DFT results

Task: estimate the hybrid DFT (HSE06) result for the Ti 2p3/2 core level of pyrochlore Lu2Ti2O7.
Answer: core-level binding energy referenced to the VBM 455.43 eV

Task: estimate the hybrid DFT (HSE06) result for the Cd 3d5/2 core level of cubic Mg3CdTe4 in P-43m.
Answer: core-level binding energy referenced to the VBM 401.84 eV

Q: What does hybrid DFT (HSE06) give for the O 1s core level of orthorhombic TaVO5 in Pnma?
A: The core-level binding energy referenced to the VBM is 526.66 eV.

Q: What does hybrid DFT (HSE06) give for the Mg 2p3/2 core level of orthorhombic Mg2C3 in Pnnm?
A: The core-level binding energy referenced to the VBM is 49.32 eV.

Q: What does DFT (r2SCAN) give for the O 1s core level of m-HfO2 (reference: IrO2, in space group 136)?
A: The core-level binding energy referenced to the VBM is 528.14 eV, the XPS chemical shift is -1.86 eV, the initial-state core-level shift is -3.56 eV and the relaxation contribution to the binding energy shift is 1.70 eV.

Q: What does hybrid DFT (HSE06) give for the Ag 3d5/2 core level of wurtz-stannite Ag2CdSiS4?
A: The core-level binding energy referenced to the VBM is 365.02 eV.

Task: estimate the r2SCAN+U result for the Sr 3d5/2 core level of monoclinic SrMoO3 in C2/m.
Answer: core-level binding energy referenced to the VBM 133.47 eV

Q: What does DFT (r2SCAN) give for the Ba 3d core level of monoclinic BaSi7N10 in Pc (reference: barium, in space group 229)?
A: The core-level binding energy referenced to the VBM is 779.55 eV, the XPS chemical shift is -0.95 eV, the initial-state core-level shift is -2.81 eV and the relaxation contribution to the binding energy shift is 1.86 eV.

Task: estimate the hybrid DFT (HSE06) result for the Cu 2p3/2 core level of stannite Cu2HgGeS4.
Answer: core-level binding energy referenced to the VBM 929.48 eV

Q: What does DFT (r2SCAN) give for the Zn 2p core level of 8H-ZnS (reference: zinc, in space group 194)?
A: The core-level binding energy referenced to the VBM is 1020.97 eV, the XPS chemical shift is -0.83 eV, the initial-state core-level shift is -2.09 eV and the relaxation contribution to the binding energy shift is 1.26 eV.

Task: estimate the DFT (r2SCAN) result for the As 3d core level of monoclinic As2Se3 in C2/m (reference: arsenic, in space group 166).
Answer: core-level binding energy referenced to the VBM 41.73 eV, XPS chemical shift 0.03 eV, initial-state core-level shift -0.12 eV and relaxation contribution to the binding energy shift 0.16 eV

Q: What does DFT (r2SCAN) give for the Sr 3d core level of Ruddlesden-Popper Sr2SnO4 in I4/mmm (reference: strontium, in space group 225)?
A: The core-level binding energy referenced to the VBM is 131.59 eV, the XPS chemical shift is -2.61 eV, the initial-state core-level shift is -4.35 eV and the relaxation contribution to the binding energy shift is 1.74 eV.